r2SCAN gives MnCoP (space group Pnma) a unit cell volume (Z = 4) of 135.6 Å³ and a volume per atom of 11.30 Å³.
PBEsol predicts that Zr4CN3 (space group Pm-3m) has a unit cell volume of 96.31 Å³ and a number of formula units Z of 1.
r2SCAN predicts that CaMgGa (space group Pnma) has a unit cell volume of 292.4 Å³ and a number of atoms in the cell of 12.
PBEsol predicts that SnSi3 (space group P3m1) has a unit cell volume of 92.91 Å³ and a number of formula units Z of 1.
PBE+D3 gives ZnSnN2 (space group R3m) a unit cell volume (hexagonal axes) of 169.2 Å³ and a number of formula units Z of 3.
HSE06 predicts that Cu2ZnI3Cl (space group Cm) has a unit cell volume (Z = 2) of 419.3 Å³.
SevenNet-0 (machine-learned potential) predicts that CrFeZnGa (space group P4mm) has a unit cell volume (Z = 1) of 51.54 Å³.
r2SCAN predicts that ScNbGaC (space group P-6m2) has a unit cell volume of 123.5 Å³ and a number of atoms in the cell of 8.